r2SCAN + spin-orbit coupling predicts that CuScS₂ (C2/m) has a spin-splitting energy ΔE (VB) of 0.00 meV, a linear-in-k valence-band spin-splitting parameter of 0.00 eV Å, an energy separation of the spin-split conduction bands of 0.00 meV and a k-linear conduction-band spin-splitting coefficient of 0.00 eV Å.
r2SCAN + spin-orbit coupling predicts that Cs3Na2I3Br2 (I4/mmm) has a spin-splitting energy ΔE (VB) of 0.00 meV, a linear-in-k valence-band spin-splitting parameter of 0.00 eV Å, an energy separation of the spin-split conduction bands of 0.00 meV and a k-linear conduction-band spin-splitting coefficient of 0.00 eV Å.
r2SCAN + spin-orbit coupling gives Rb₃TaPo₂S₂ (Fmm2) a spin-splitting energy ΔE (VB) of 27 meV, a linear-in-k valence-band spin-splitting parameter of 0.12 eV Å, an energy separation of the spin-split conduction bands of 21 meV and a k-linear conduction-band spin-splitting coefficient of 0.40 eV Å.
r2SCAN + spin-orbit coupling gives Sr₃P₂ (strontium phosphide) (Ia-3) a spin-splitting energy ΔE (VB) of 0.00 meV, a linear-in-k valence-band spin-splitting parameter of 0.00 eV Å, an energy separation of the spin-split conduction bands of 0.00 meV and a k-linear conduction-band spin-splitting coefficient of 0.00 eV Å.
r2SCAN + spin-orbit coupling gives NaOH (sodium hydroxide) (P2₁/m) a spin-splitting energy ΔE (VB) of 0.00 meV, a linear-in-k valence-band spin-splitting parameter of 0.00 eV Å, an energy separation of the spin-split conduction bands of 0.00 meV and a k-linear conduction-band spin-splitting coefficient of 0.00 eV Å.
r2SCAN + spin-orbit coupling gives CoSbS (cobalt antimony sulfide) (Pbca) a spin-splitting energy ΔE (VB) of 0.00 meV, a linear-in-k valence-band spin-splitting parameter of 0.00 eV Å, an energy separation of the spin-split conduction bands of 0.00 meV and a k-linear conduction-band spin-splitting coefficient of 0.00 eV Å.
r2SCAN + spin-orbit coupling predicts that Bi₄In₂S₉ (P-3c1) has a spin-splitting energy ΔE (VB) of 0.00 meV, a linear-in-k valence-band spin-splitting parameter of 0.00 eV Å, an energy separation of the spin-split conduction bands of 0.00 meV and a k-linear conduction-band spin-splitting coefficient of 0.00 eV Å.
r2SCAN + spin-orbit coupling gives SrCaMgCl₆ (P-31c) a spin-splitting energy ΔE (VB) of 0.00 meV, a linear-in-k valence-band spin-splitting parameter of 0.00 eV Å, an energy separation of the spin-split conduction bands of 0.00 meV and a k-linear conduction-band spin-splitting coefficient of 0.00 eV Å.
r2SCAN + spin-orbit coupling predicts that Ru3(CO)6Cl6·8H2O (P-1) has a spin-splitting energy ΔE (VB) of 0.00 meV, a linear-in-k valence-band spin-splitting parameter of 0.00 eV Å, an energy separation of the spin-split conduction bands of 0.00 meV and a k-linear conduction-band spin-splitting coefficient of 0.00 eV Å.
r2SCAN + spin-orbit coupling predicts that Na3As (P63/mmc) has a spin-splitting energy ΔE (VB) of 0.00 meV, a linear-in-k valence-band spin-splitting parameter of 0.00 eV Å, an energy separation of the spin-split conduction bands of 0.00 meV and a k-linear conduction-band spin-splitting coefficient of 0.00 eV Å.
r2SCAN + spin-orbit coupling predicts that C₁₁H₁₂N₄O₈Zn₂ (P-1) has a spin-splitting energy ΔE (VB) of 0.00 meV, a linear-in-k valence-band spin-splitting parameter of 0.00 eV Å, an energy separation of the spin-split conduction bands of 0.00 meV and a k-linear conduction-band spin-splitting coefficient of 0.00 eV Å.
r2SCAN + spin-orbit coupling predicts that Na₃Sr₃Sb₂As (P-62m) has a spin-splitting energy ΔE (VB) of 0.00 meV and an energy separation of the spin-split conduction bands of 0.00 meV.
r2SCAN + spin-orbit coupling gives (NH₄)₂Mg(SO₄)₂·6H₂O (P2₁/c) a spin-splitting energy ΔE (VB) of 0.00 meV, a linear-in-k valence-band spin-splitting parameter of 0.00 eV Å, an energy separation of the spin-split conduction bands of 0.00 meV and a k-linear conduction-band spin-splitting coefficient of 0.00 eV Å.
r2SCAN + spin-orbit coupling gives SnTe (tin(II) telluride) (Pnma) a spin-splitting energy ΔE (VB) of 0.00 meV, a linear-in-k valence-band spin-splitting parameter of 0.00 eV Å, an energy separation of the spin-split conduction bands of 0.00 meV and a k-linear conduction-band spin-splitting coefficient of 0.00 eV Å.
r2SCAN + spin-orbit coupling predicts that Li3ZrCl7 (Cm) has a spin-splitting energy ΔE (VB) of 5 meV and an energy separation of the spin-split conduction bands of 0.00 meV.
r2SCAN + spin-orbit coupling gives RhTeCl (C2/m) a spin-splitting energy ΔE (VB) of 0.00 meV, a linear-in-k valence-band spin-splitting parameter of 0.00 eV Å, an energy separation of the spin-split conduction bands of 0.00 meV and a k-linear conduction-band spin-splitting coefficient of 0.00 eV Å.
r2SCAN + spin-orbit coupling gives magnesium metagermanate ilmenite a spin-splitting energy ΔE (VB) of 0.00 meV, a linear-in-k valence-band spin-splitting parameter of 0.00 eV Å, an energy separation of the spin-split conduction bands of 0.00 meV and a k-linear conduction-band spin-splitting coefficient of 0.00 eV Å.
r2SCAN + spin-orbit coupling gives Al₂SnCl₈ (tin(II) tetrachloroaluminate) (C2/c) a spin-splitting energy ΔE (VB) of 0.00 meV, a linear-in-k valence-band spin-splitting parameter of 0.00 eV Å, an energy separation of the spin-split conduction bands of 0.00 meV and a k-linear conduction-band spin-splitting coefficient of 0.00 eV Å.
r2SCAN + spin-orbit coupling predicts that PtSn₃S₈ (R-3m) has a spin-splitting energy ΔE (VB) of 0.00 meV, a linear-in-k valence-band spin-splitting parameter of 0.00 eV Å, an energy separation of the spin-split conduction bands of 0.00 meV and a k-linear conduction-band spin-splitting coefficient of 0.00 eV Å.
r2SCAN + spin-orbit coupling predicts that SrSe₂ (I4/mcm) has a spin-splitting energy ΔE (VB) of 0.00 meV, a linear-in-k valence-band spin-splitting parameter of 0.00 eV Å, an energy separation of the spin-split conduction bands of 0.00 meV and a k-linear conduction-band spin-splitting coefficient of 0.00 eV Å.
r2SCAN + spin-orbit coupling predicts that Ga₄AlSb₅ (R3m) has a spin-splitting energy ΔE (VB) of 0.00 meV, an energy separation of the spin-split conduction bands of 2 meV and a k-linear conduction-band spin-splitting coefficient of 0.51 eV Å.
r2SCAN + spin-orbit coupling gives LaH₂At (Pmmn) a spin-splitting energy ΔE (VB) of 0.00 meV, a linear-in-k valence-band spin-splitting parameter of 0.00 eV Å, an energy separation of the spin-split conduction bands of 0.00 meV and a k-linear conduction-band spin-splitting coefficient of 0.00 eV Å.
r2SCAN + spin-orbit coupling gives BaAgScS₃ (P2₁/m) a spin-splitting energy ΔE (VB) of 0.00 meV, a linear-in-k valence-band spin-splitting parameter of 0.00 eV Å, an energy separation of the spin-split conduction bands of 0.00 meV and a k-linear conduction-band spin-splitting coefficient of 0.00 eV Å.
r2SCAN + spin-orbit coupling gives K₃Tl₃PbO₈ (R-3m) a spin-splitting energy ΔE (VB) of 0.00 meV, a linear-in-k valence-band spin-splitting parameter of 0.00 eV Å, an energy separation of the spin-split conduction bands of 0.00 meV and a k-linear conduction-band spin-splitting coefficient of 0.00 eV Å.